Simulation summary

GaBr2 (gallium(II) bromide) (space group Pnna) / a calculation of effective masses (r²SCAN on HSE06's structure, without spin-orbit coupling) / vertical energy spacing from the valence band edge to the next band below: 0.13 eV